At the HSE06 + SOC level, electrons in BaLa2PtO5 (P4/mbm) shows a maximum S²σ/τ at room temperature of 6.6 ×10¹⁰ W/(m K² s), a maximum S²σ/τ at 600 K of 18 ×10¹⁰ W/(m K² s) and a maximum S²σ/τ at 900 K of 30 ×10¹⁰ W/(m K² s).